* Au₆CaPd₆ [Immm]: DFT-r2SCAN conventional cell volume 457.9 Å³, number of atoms in the cell 26
* BiFeIrO6 [P-31c]: DFT-r2SCAN conventional cell volume 208.1 Å³, number of atoms in the cell 18, volume per atom 11.56 Å³
* GaVZn [P6₃/mmc]: DFT-PBEsol conventional cell volume 82.73 Å³, number of formula units Z 2
* Ga6NP4As [P3m1]: DFT-r2SCAN conventional cell volume (Z = 1) 229.9 Å³
* CuNa₂RbS₂ [I4/mmm]: PBEsol+D3(BJ) conventional cell volume 303.7 Å³, number of atoms in the cell 12
* Cl₂HTi [C2/m]: r2SCAN+U conventional cell volume 163.0 Å³, number of atoms in the cell 8
* C₂TaZr [P4/nmm]: PET-OMAD-S (machine-learned potential) conventional cell volume 93.79 Å³, number of formula units Z 2, volume per atom 11.72 Å³
* AgInSn [R3m]: PET-MAD-S 1.6 (machine-learned potential) conventional cell volume (hexagonal axes) 208.1 Å³, number of formula units Z 3
* MoNb₆Ru [I4/mmm]: SevenNet-0 (machine-learned potential) conventional cell volume 278.8 Å³, number of atoms in the cell 16, volume per atom 17.43 Å³
* CaSb₄V₃ [Fmmm]: r2SCAN+rVV10 conventional cell volume 1357 Å³, number of atoms in the cell 64
* PdPtSi₂ [Pmc2₁]: PET-OMat-S (machine-learned potential) conventional cell volume (Z = 2) 121.6 Å³, volume per atom 15.21 Å³
* Br₆CdRbY [P312]: r2SCAN0 conventional cell volume 341.1 Å³, number of formula units Z 1
* NiPtSi [F4̄3m]: DFT (LDA) conventional cell volume (12 atoms) 162.1 Å³, volume per atom 13.51 Å³
* antiperovskite Ca₃OSn: DFT-r2SCAN conventional cell volume 112.4 Å³, number of atoms in the cell 5, volume per atom 22.48 Å³
* Lu₂O₇TaY [Cmcm]: DFT-r2SCAN conventional cell volume 561.4 Å³, number of formula units Z 4
* Ni₂YZn₂ [I4/mmm]: DFT (LDA) conventional cell volume (Z = 2) 148.5 Å³